First-principles data

Co2PdNb4Se12 in C2/m by r²SCAN+rVV10 → unit-cell volume (38 atoms) 810.5 Å³, volume per atom 21.33 Å³